Within SCAN0, ordered Hg0.5Cd0.5S0.5Te0.25Se0.25 (space group P1) (remark: doubtful: it includes the strain energy of another functional's geometry) is found to have a ΔE vs. R3m order of -11.39 meV per atom.